With r2SCAN, we obtain for LiAl(PO4)F (space group P-1) a total spin moment of 0.00 μB per formula unit. With r2SCAN, we obtain for MnNi4Sn intermetallic (space group No. 216) a total spin moment of 5.56 μB per formula unit. With v2-sregTM, we obtain for Fe3Ga intermetallic (space group No. 223) a total spin moment of 7.10 μB per formula unit. Calculations on Ce2O2Te (space group No. 164) with LDA (remark: another spin order may be lower) yield a total spin moment of 1.81 μB per formula unit. Calculations on Zn8Te7S (space group P-42m) with r2SCAN+rVV10 yield a total spin moment of 0.00 μB per formula unit. Calculations on the iron rhodium rhenium oxide FeRhReO6 (space group No. 113) with r2SCAN+rVV10 yield a total spin moment of 0.00 μB per formula unit. With r2SCAN, we obtain for the calcium ruthenium germanide CaRuGe (space group No. 129) a total spin moment of 0.00 μB per formula unit. With PBEsol+D3(BJ), we obtain for U2Cu4Sb5 (space group I4/mmm) (remark: another spin order may be lower) a total spin moment of 3.75 μB per formula unit. With r2SCAN+rVV10, we obtain for the lithium bismuth sulfide LiBi3S5 (space group No. 2) a total spin moment of 0.00 μB per formula unit. Calculations on Co9Ni intermetallic (space group No. 164) with r2SCAN yield a total spin moment of 17.09 μB per formula unit. With r2SCAN+rVV10, we obtain for the cadmium zinc bromide Cd3Zn5Br16 (space group No. 10) a total spin moment of 0.00 μB per formula unit. With LDA, we obtain for VMn2 intermetallic (space group No. 12) (remark: doubtful; another spin order may be lower) a total spin moment of 1.78 μB per formula unit. Calculations on Ti2Ni9Cu intermetallic (space group No. 123) with r2SCAN yield a total spin moment of 1.91 μB per formula unit. Calculations on KCaI3 (space group Cmcm) with PBE yield a total spin moment of 0.00 μB per formula unit. With r2SCAN+rVV10, we obtain for CdIn2GeP4 (space group No. 82) a total spin moment of 0.00 μB per formula unit. Calculations on MnScAlS2Se2 (space group P1) with LDA (remark: another spin order may be lower) yield a total spin moment of 5.00 μB per formula unit. With HSE06, we obtain for the sodium copper nickel oxide NaCuNi3O8 (space group No. 166) a total spin moment of 0.00 μB per formula unit. Calculations on L11 CoPt (space group R-3m) with r2SCAN yield a total spin moment of 2.2 μB per formula unit. With r2SCAN, we obtain for the titanium iron cobalt silicide Ti2FeCoSi (space group No. 8) a total spin moment of 0.00 μB per formula unit. With r2SCAN, we obtain for the calcium platinum phosphide Ca2Pt8P (space group No. 38) a total spin moment of 0.00 μB per formula unit. With PBEsol, we obtain for NaEuCd2 intermetallic (space group No. 123) (remark: another spin order may be lower) a total spin moment of 7.23 μB per formula unit. Calculations on the terbium oxide Tb2O3 (space group No. 164) with PBEsol+U (remark: other calculations of this phase find no net moment) yield a total spin moment of 12.0 μB per formula unit. Calculations on CoAgRu6 intermetallic (space group No. 10) with r2SCAN (remark: another spin order may be lower) yield a total spin moment of 2.11 μB per formula unit. Calculations on TaW2Mo intermetallic (space group No. 1) with r2SCAN yield a total spin moment of 0.00 μB per formula unit.